1. rhombohedral potassium cyanate (space group R3m): r2SCAN energy above the convex hull 64 meV/atom, cohesive energy per atom 5.10 eV/atom, theoretical density 1.70 g/cm^3
2. monoclinic In₂HfI₄Cl₂ (space group C2/m): r2SCAN+rVV10 energy above the convex hull 28 meV/atom, cohesive energy per atom 3.37 eV/atom, theoretical density 5.24 g/cm^3, ΔEf with SOC -1.089 eV/atom
3. tetragonal BaCaSnBr₆ (space group P4₂nm): r2SCAN+rVV10 energy above the convex hull 83 meV/atom, cohesive energy per atom 3.68 eV/atom, theoretical density 3.79 g/cm^3, ΔEf with SOC -1.806 eV/atom
4. orthorhombic Sm₂GeB₂O₈ (space group Pbcn): r2SCAN (remark: 4f levels left out) energy above the convex hull 0.0 meV/atom, theoretical density 6.13 g/cm^3
5. rhombohedral Rb₂CdGeBr₆ (space group R-3): r2SCAN+rVV10 energy above the convex hull 35 meV/atom, cohesive energy per atom 2.89 eV/atom, theoretical density 4.31 g/cm^3
6. rhombohedral Tl₄Sm₃DyS₈ (space group R-3m): r2SCAN+rVV10 (remark: 4f levels left out) energy above the convex hull 2 meV/atom, theoretical density 6.60 g/cm^3, ΔEf with SOC -1.678 eV/atom
7. cubic LiEu₂(CN₂)Br₃ (space group Fd-3m): r2SCAN energy above the convex hull 0.0 meV/atom, cohesive energy per atom 4.64 eV/atom, theoretical density 5.14 g/cm^3
8. tetragonal cadmium selenide (space group I4/m): r2SCAN+rVV10 energy above the convex hull 133 meV/atom, cohesive energy per atom 2.61 eV/atom, theoretical density 4.71 g/cm^3 [measured: CdSe (P63mc): cohesive energy 2.46 eV per atom (Born-Haber cycle); CdSe (cadmoselite, wurtzite type, P63mc): density 5.66 g/cm³ (X-ray density)]
9. orthorhombic SrYCuTe₃ (space group Pnma): r2SCAN+rVV10 energy above the convex hull 0.0 meV/atom, cohesive energy per atom 4.41 eV/atom, theoretical density 5.86 g/cm^3, ΔEf with SOC -1.409 eV/atom
10. orthorhombic CsFeAlF₆ (space group Pnma): r2SCAN+U energy above the convex hull 0.0 meV/atom, theoretical density 4.17 g/cm^3
11. Na2UGeTe4 (space group P2/m): r2SCAN+rVV10 energy above the convex hull 37 meV/atom, cohesive energy per atom 3.62 eV/atom, theoretical density 5.88 g/cm^3
12. monoclinic CuPtTeO₆ (space group C2/c): r2SCAN+U energy above the convex hull 23 meV/atom, theoretical density 7.90 g/cm^3, ΔEf with SOC -0.904 eV/atom
13. AcFeIO6 (space group P312): r2SCAN energy above the convex hull 65 meV/atom, cohesive energy per atom 4.60 eV/atom, theoretical density 6.43 g/cm^3, ΔEf with SOC -1.646 eV/atom
14. orthorhombic CsBi₂CuS₄ (space group Cmc2₁): r2SCAN+rVV10 energy above the convex hull 3 meV/atom, cohesive energy per atom 3.46 eV/atom, theoretical density 5.96 g/cm^3, ΔEf with SOC -0.594 eV/atom
15. C8H14O6 (space group P21): r2SCAN+rVV10 energy above the convex hull 216 meV/atom, cohesive energy per atom 4.47 eV/atom, theoretical density 1.59 g/cm^3
16. orthorhombic Sr₂ZnSbAs (space group Cmc2₁): r2SCAN+rVV10 energy above the convex hull 2 meV/atom, cohesive energy per atom 3.37 eV/atom, theoretical density 4.90 g/cm^3, ΔEf with SOC -1.085 eV/atom
17. ZnSeF (space group C2): r2SCAN energy above the convex hull 117 meV/atom, cohesive energy per atom 3.09 eV/atom, theoretical density 4.30 g/cm^3
18. GaSiS3 (space group P-31m): r2SCAN+rVV10 energy above the convex hull 107 meV/atom, cohesive energy per atom 4.07 eV/atom, theoretical density 3.23 g/cm^3
19. monoclinic lead sulfide (space group P2₁/m): r2SCAN+rVV10 energy above the convex hull 98 meV/atom, cohesive energy per atom 3.66 eV/atom, theoretical density 6.82 g/cm^3, ΔEf with SOC -0.473 eV/atom [measured: PbS (Fm-3m): cohesive energy 574.2 kJ/mol (298.15 K, atomisation enthalpy at 298 K), formation enthalpy -100.4 kJ/mol (298 K); PbS (galena, Fm-3m): density 7.597 g/cm³ (at STP)]
20. tetragonal RbCuF₅ (space group P4/mmm): r2SCAN energy above the convex hull 21 meV/atom, cohesive energy per atom 3.17 eV/atom, theoretical density 3.53 g/cm^3
21. cubic SrPaF₆ (space group Fm-3m): r2SCAN energy above the convex hull 73 meV/atom, cohesive energy per atom 5.81 eV/atom, theoretical density 3.64 g/cm^3, ΔEf with SOC -4.123 eV/atom
22. FrFeBr4 (space group P21/c): r2SCAN+U+rVV10 energy above the convex hull 0.0 meV/atom, theoretical density 4.65 g/cm^3, ΔEf with SOC -1.168 eV/atom
23. Y2V3O9 (space group P21): r2SCAN+U energy above the convex hull 108 meV/atom, theoretical density 4.94 g/cm^3
24. La3CrN5 (space group I4/mcm): r2SCAN energy above the convex hull 0.0 meV/atom, cohesive energy per atom 5.76 eV/atom, theoretical density 6.74 g/cm^3
25. cubic cesium silver antimony bromide: r2SCAN+rVV10 energy above the convex hull 0.0 meV/atom, cohesive energy per atom 2.88 eV/atom, theoretical density 4.69 g/cm^3, ΔEf with SOC -1.236 eV/atom
26. monoclinic Ag₂MgCoF₆ (space group P2₁/c): r2SCAN+U energy above the convex hull 2 meV/atom, theoretical density 5.60 g/cm^3
27. Ca3MgSn2 (space group Ibam): r2SCAN energy above the convex hull 74 meV/atom, cohesive energy per atom 3.05 eV/atom, theoretical density 3.46 g/cm^3, ΔEf with SOC -0.635 eV/atom
28. fredrikssonite (Mg₂MnO₂(BO₃)): r2SCAN+U energy above the convex hull 0.0 meV/atom, theoretical density 3.78 g/cm^3 [measured: density 3.8 g/cm³ (fredrikssonite, calculated from X-ray cell)]
29. orthorhombic Cs₂Cu₂HfTe₄ (space group C222): r2SCAN+rVV10 energy above the convex hull 0.0 meV/atom, cohesive energy per atom 3.83 eV/atom, theoretical density 6.07 g/cm^3, ΔEf with SOC -0.879 eV/atom
30. rhombohedral Tl₂HfW₃O₁₂ (space group R-3m): r2SCAN energy above the convex hull 22 meV/atom, cohesive energy per atom 6.16 eV/atom, theoretical density 7.85 g/cm^3, ΔEf with SOC -2.319 eV/atom
31. C10H22 (space group P-1): r2SCAN+rVV10 energy above the convex hull 29 meV/atom, cohesive energy per atom 4.21 eV/atom, theoretical density 1.02 g/cm^3
32. Cu2InAlSeS3 (space group P1): r2SCAN energy above the convex hull 25 meV/atom, cohesive energy per atom 3.91 eV/atom, theoretical density 4.49 g/cm^3